DFT-PBEsol predicts that GeTiW (P6̄2m) has an E_form of -0.3 eV per atom.

DFT-r2SCAN gives BaPdGe (P213) an E_form of -0.8 eV per atom.

DFT-r2SCAN gives CoFe₆Rh₅ (Immm) a plasma frequency of 5.04 eV, an RMS Fermi velocity of 4.01 ×10⁵ m/s, a resistivity–mean free path product (ρλ) of 11.3 ×10⁻¹⁶ Ω m², a smallest principal plasma frequency of 4.91 eV, a ħω_p (max) of 5.19 eV and a figure of merit ρλ along the optimal transport axis of 10.0 ×10⁻¹⁶ Ω m².

r2SCAN+U+rVV10 gives C₁₂H₂₂Cl₂CoN₂O₁₂ (P1̄) an E_hull of 154 meV/atom and a crystallographic density Dx of 1.73 g/cc.

DFT-r2SCAN predicts that FeIr₂Ti (Fm3̄m) has a maximum on-site magnetic moment of 3.35 Bohr magnetons, a saturation magnetic polarisation Js of 0.88 T and a spin polarization ratio at the Fermi energy (absolute value) of 58 %.

r2SCAN+rVV10 with HSE06 band edges gives the NaCl (100) (Fm3̄m)/BaSrTi₂O₆ (110) (I4mm) [perovskite (100)] heterointerface a valence band lineup (film measured from the substrate) of -0.171 eV and a conduction band lineup (film measured from the substrate) of 3.21 eV.

r2SCAN+D3(BJ) gives HfS₆TaZr (P3m1) (at 2 GPa) a volume of 20 A^3/atom.

DFT-HSE06 gives the (311) surface plane of ErPtSb (F4̄3m) (top layer Pt, then Sb, from the bulk band edges) (remark: 4f levels left out) a surface ionisation energy of 4.5 eV.

DFT-HSE06 gives Al₃Ta (Pm3̄m) a lowest optical phonon frequency at Γ (imaginary shown as negative) of 198.2 1/cm.

r2SCAN+SOC gives Mn3Ga2Al (Cmmm) a magnetocrystalline anisotropy constant of 0.015 MJ/m³.

DFT-r2SCAN predicts that GaNbO₄ (Pnc2) has an ε∞ of 5.06, an ionic dielectric constant of 20.5, an index of refraction (n) of 2.25, an optical birefringence of 0.155, a normal-incidence reflectance below the band gap of 0.148 and an αel of 8.77 Å³ per formula unit.

DFT-r2SCAN gives BNaPt₃ (P6/mmm) a near-Fermi-level density of states (DOS, window half-width ≈ 0.2 eV) of 0.281 states/eV per atom.

DFT-r2SCAN gives NbAl₃ on AlAs (110) an energy per unit interface area of 1.58 J/m^2.

r2SCAN+rVV10 gives amorphous Zr87Ti13 oxide (remark: a learned potential made the glass; this method failed its lab check; its conductivities tend to be low) a thermal conductivity (Allen-Feldman, 300 K) of 1.10 W/mK and a 300 K thermal diffusivity of 0.426 mm²/s.

DFT-HSE06 gives the (211) surface plane of Cu₅O₁₃Sc₅ (P1) (top layer O, then 3 O, from the bulk band edges) an E_vac − E_CBM of 4.5 eV.

r2SCAN+rVV10 predicts that H₂NaPSe₂ (C2/m) has a hole effective mass along b of 0.44 m_e, a hole effective mass at 6° from the c axis of 3.0 m_e and a mh* (6° from a*) of 7.2 m_e.